Computed values

| formula | space group | method | volume of the conventional unit cell (96 atoms) [Å³] |
|---|---|---|---|
| Hg₆ZnCd₅Se₄Te₈ | Fmm2 | Stillinger-Weber (force field) | 2998 |